DFT results

- LaMoN3 (space group Pna21): r²SCAN formation energy -1.00 eV per atom
- triclinic Al4Se3SCl4 (space group P1, #1): rVV10 formation energy -1.30 eV per atom
- hexagonal La2Si3O9 (space group P6_3/m, #176): r²SCAN formation energy -3.35 eV per atom
- GdAl0.125Sc0.875O3 (space group Pnma), random alloy: r²SCAN formation energy -3.76 eV per atom
- Ba2PtSi (space group R3m): AM05 formation energy -0.69 eV per atom
- tetragonal Nb2OsNiSn2 (space group I-42d, #122): PBEsol formation energy -0.25 eV per atom
- Sc5Pt4In (space group P4/mmm): MS-B86bl formation energy -1.10 eV per atom
- tetragonal HfNiPd2 (space group P4/mmm, #123): r²SCAN formation energy -0.69 eV per atom